r2SCAN predicts that CaAg2TeS4 in Imma has an E_hull of 103 meV per atom, an energy of cohesion of 3.32 eV atom⁻¹, a DOS at E_F of 0.05 per eV per atom, a γ_bare of 0.96 mJ/(mol K²), a volumetric mass density of 4.98 g/cm³ and an energy of formation including the spin-orbit interaction of -0.573 eV atom⁻¹.
PBEsol+DMFT gives the (110) facet of MoHfSi₄ in P4/mmm, No. 123 (4.5 Å film) a Sommerfeld constant of 6.594 mJ/(mol K²).